DFT results

r²SCAN predicts that RbPu2O7 [Imma] has a magnetization M of 0.3 μ_B/atom.
rVV10 predicts that W2STe2Se [Cm] (remark: doubtful: it relaxed to a cell whose proportions differ from the given one's by over 8%) has a directionally averaged hole effective mass (harmonic mean) of 1.041 m_0, a VRH shear modulus G of 31.62 GPa, a Young's modulus (Voigt–Reuss–Hill average) of 77.39 GPa, a maximum phonon frequency at Γ (simulation cell) of 372.4 1/cm, a mixing energy relative to W2STe3 and W2SSe3 in the P3m1 structure of 10.36 meV atom⁻¹ and a Poisson's ratio (Voigt–Reuss–Hill average) of 0.224.
r²SCAN gives Hf2SnB [P63/mmc] an interband ε2 at 0.5 eV of 27, an interband ε2 at 0.75 eV of 30, an interband ε2 at 1 eV of 31, an interband ε2 at 1.25 eV of 20, an interband ε2 at 1.5 eV of 18 and an interband ε2 at 2 eV of 18.
r²SCAN predicts that a randomly substituted solid solution of Sc2Ge1.5Si0.5O7 [C2/m] has a formation enthalpy of -2.9 eV/atom.
vdW-DF-cx gives BiSeS [Cmc21] a magnetization M of 0.0 μ_B/atom.
r2SCAN+U predicts that Ba7Fe7F34 [C2/m] has a shear modulus G of 25 GPa and a Young modulus of 66 GPa.
r²SCAN predicts that NiCu [Cmmm] has a mean imaginary part of the interband dielectric function from 800 to 2500 nm of 39.
HSE gives interstitial O next to interstitial O in alpha-Al2O3 [R-3c] (remark: shallow levels aren't counted) a most positive stable charge state of 2 e.
r2SCAN with HSE06's shift gives amorphous AlYOxNy (Al:Y = 67:33, O:N = 72:28) (remark: a learned potential made the glass) a calculated Tauc gap of 4.225 eV and a n at 633 nm of 1.935.
r2SCAN+rVV10 predicts that amorphous Ge0.1Sb0.55Te0.26Se0.09 (remark: a learned potential made the glass; this method failed its lab check; its conductivities tend to be low) has a κAF at 600 K of 0.156 W/mK.
r2SCAN+rVV10 predicts that CaBi2Te4 [R-3m] (at 300 K) has an intragrain lattice thermal conductivity along a for a grain size of 100 nm of 2.0 W/mK, a κL ∥ b (within one 100 nm grain) of 2.0 W/mK and a c-axis lattice thermal conductivity of a single 100 nm grain of 0.50 W/mK.
r²SCAN predicts that Cu2GeSe4 [I-42m] has an orbital-resolved DOS at EF for Cu 3d (eV⁻¹ per Cu atom) of 0.74, an orbital-resolved DOS at EF for Ge 4s (eV⁻¹ per Ge atom) of 0.014, an orbital-resolved DOS at EF for Ge 4p (eV⁻¹ per Ge atom) of 0.063 and an orbital-resolved DOS at EF for Se 4p (eV⁻¹ per Se atom) of 0.97.